Formula, Space group, Theory, Result
tetragonal Ta3C2, P4/mbm, GGA-PBEsol, unit-cell volume 118.4 Å³; number of formula units Z 2
monoclinic Ba11Fe6O40As8, C2, r2SCAN meta-GGA, volume of the conventional unit cell 2094 Å³; number of atoms in the cell 130
cubic iridium disulfide, Fd-3m, r2SCAN meta-GGA, unit cell volume (48 atoms) 944.6 Å³; volume per atom 19.68 Å³
tetragonal Hf3GeO8, I-42m, CHGNet 0.3.0 (machine-learned potential), volume of the conventional unit cell (Z = 2) 263.7 Å³